Calculated properties

r2SCAN meta-GGA run on cubic PtBe (Pm-3m) finished: mean Bader charge (Pt) = -1.64 e, mean Bader charge (Be) = 1.64 e
r2SCAN+U run on monoclinic Pu2Cl3F2 (C2/m) finished: mean Bader charge (Pu) = 1.94 e, mean Bader charge (Cl) = -0.76 e, mean Bader charge (F) = -0.80 e
r2SCAN meta-GGA run on rhombohedral LaRhIr2Ga4 (R-3m) finished: mean Bader charge (La) = 1.51 e, mean Bader charge (Rh) = -0.51 e, mean Bader charge (Ir) = -1.28 e, mean Bader charge (Ga) = 0.39 e
r2SCAN meta-GGA run on tetragonal NiPd4ZnGa2 (P4/mmm) finished: mean Bader charge (Ni) = 0.16 e, mean Bader charge (Pd) = -0.47 e, mean Bader charge (Zn) = 0.52 e, mean Bader charge (Ga) = 0.60 e
r2SCAN meta-GGA run on tetragonal La2MnPt4Sb3 (P-4m2) finished: mean Bader charge (La) = 1.63 e, mean Bader charge (Mn) = 0.80 e, mean Bader charge (Pt) = -1.22 e, mean Bader charge (Sb) = 0.27 e
r2SCAN+U+rVV10 run on monoclinic LiFe2Cl6 (C2) finished: mean Bader charge (Li) = 0.92 e, mean Bader charge (Fe) = 1.46 e, mean Bader charge (Cl) = -0.64 e
r2SCAN+rVV10 run on monoclinic TlAlBr4 (P2/c) finished: mean Bader charge (Tl) = 0.74 e, mean Bader charge (Al) = 2.36 e, mean Bader charge (Br) = -0.77 e
r2SCAN meta-GGA run on monoclinic Ti4W2Al3C3 (C2/c) finished: mean Bader charge (Ti) = 1.43 e, mean Bader charge (W) = 0.14 e, mean Bader charge (Al) = -0.16 e, mean Bader charge (C) = -1.84 e